## C1 Ga1 Mn1 Ti1 (P6_3mc)
GGA-PBEsol results
volume of the conventional unit cell (8 atoms): 94.37 Å³

## Ba1 Cs1 In2 Ru8 Sn5 Ta3 (Pmm2)
r2SCAN+rVV10 results
volume of the conventional unit cell: 458.2 Å³
number of atoms in the cell: 20

## B2 RhGa (Pm-3m)
GAM results
volume of the conventional unit cell: 27.91 Å³
number of formula units Z: 1

## In1 S4 Sb1 (P2/m)
HSE06+D3 results
volume of the conventional unit cell: 140.1 Å³
number of atoms in the cell: 6